crystal & symmetry & case & functional & ω at 50% κph accumulation (100 nm grains) [1/cm] & ω at 90% κph accumulation (100 nm grains) [1/cm] \\
\hline
ZnIn2Te3S & P1 & at 600 K & r2SCAN+rVV10 & 34 & 60 \\
copper(II) selenate & Pnma, No. 62 & at T = 300 K & r2SCAN & 69 & 220 \\
La2Te4SeS & Amm2, No. 38 & at T = 300 K & r2SCAN+rVV10 & 73 & 123 \\
BaSeS3 & Pnma, No. 62 & at T = 300 K & r2SCAN+rVV10 & 41 & 132 \\